Calculated properties

| Compound | Symmetry | Method | Rigidity modulus [GPa] | Elastic modulus [GPa] |
|---|---|---|---|---|
| tetragonal Pd6CuGa2 | P4_2/mnm, #136 | r²SCAN | 44 | 121 |